S2I in C2/m / PET-OMat-S+D3(BJ) (machine-learned potential) / cell volume per atom: 26 Å3/atom
rhombohedral Al2V5C3 in R-3m, #166 / DFT-r2SCAN / shear modulus of elasticity: 152 GPa / modulus of elasticity in tension: 363 GPa / Poisson's coefficient ν: 0.20 / density: 5.08 g/cm3 / bulk modulus: 199 GPa / universal anisotropy: 0.06
rhombohedral Fe7MnSr7BaO24 in R3m, #160 / DFT-HSE06 / magnitude of the largest Fe magnetic moment within atomic spheres: 3.63 μ_B / magnitude of the largest Mn magnetic moment within atomic spheres: 2.88 μ_B
tetragonal Al4W2Ca in I4/mmm, #139 / DFT-r2SCAN / V_zz(Al): -3.23 ×10²¹ V/m² / η of the EFG at Al: 0.49 / magnitude of the Al quadrupole coupling constant: 11.4 MHz / max. NQR freq. (Al): 3.29 MHz
tetragonal AgBaSF in P4/nmm, #129, Ba antisite on the Ag site (Ba(Ag)), under the most favorable growth conditions for the defect / r²SCAN with HSE06 band edges (remark: further charges may be stable) / formation energy at the VBM for charge state -1: 6.22 eV
trigonal CaBa2S3 in P-3m1, #164, hole-type charge carriers / r²SCAN + SOC / maximum power factor divided by relaxation time at 300 K: 12 ×10¹⁰ W/(m K² s) / maximum power factor divided by relaxation time at 600 K: 34 ×10¹⁰ W/(m K² s) / maximum power factor divided by relaxation time at 900 K: 48 ×10¹⁰ W/(m K² s)
K2Zn3AcF12 in R-3m / DFT-r2SCAN / calculated E_g (insulating spin channel): 6.09 eV
elpasolite InLiK2F6 / DFT-r2SCAN / highest AO figure of merit for longitudinal acoustic waves: 0.80 10⁻¹⁵ s³/kg / maximum n⁷p²/(ρv) for Brillouin scattering: 26.5 10⁻⁹ m² s/kg / pressure derivative of the average refractive index (dn/dP): 4.80 10⁻³ per GPa / maximum stress-optic constant C: 1.89 per TPa
orthorhombic ZnAg2I3Br in Pmn2_1, #31 / r²SCAN+rVV10 / hull distance: 26 meV per atom / cohesive energy (E_coh): 2.47 eV per atom / density: 5.31 g/cm3 / formation energy with SOC: -0.475 eV per atom
BaSrSn in Pnma / HSE06 + SOC / undoped thermopower S at 600 K with relaxation time inversely proportional to the DOS: -148 uV/K / undoped thermopower S at 900 K with relaxation time inversely proportional to the DOS: -92 uV/K
GdHSe in P-6m2 / DFT-r2SCAN / magnitude of the H quadrupole coupling constant: 0.033 MHz / max. NQR freq. (H): 0.024 MHz / V_zz(Se): 4.34 ×10²¹ V/m² / η of the EFG at Se: 0.02
triclinic W3TeO12 in P1, #1 / DFT-r2SCAN / second-order elastic constant C24: 33.3 GPa / second-order elastic constant C25: 0.0 GPa / second-order elastic constant C26: 0.6 GPa / second-order elastic constant C34: 20.5 GPa / second-order elastic constant C35: -0.5 GPa / second-order elastic constant C36: 1.7 GPa
cubic Sn4CaBa in F-43m, #216 / DFT-r2SCAN / electronic DOS at the Fermi energy: 0.17 per eV per atom
Tl4BiPa3O12 in Im-3m / DFT-HSE06 / calculated bandgap energy: 1.8 eV
CaNi2In in Pmma / DFT-r2SCAN / second-order elastic constant C11: 140 GPa / second-order elastic constant C12: 62.3 GPa / second-order elastic constant C13: 23.5 GPa / second-order elastic constant C22: 144 GPa / second-order elastic constant C23: 49.7 GPa / second-order elastic constant C33: 125 GPa
monoclinic ZrSc in C2/m, #12 / DFT-r2SCAN / average atomic basin volume of scandium from Bader analysis: 15.2 Å³ / average atomic basin volume of zirconium from Bader analysis: 32.5 Å³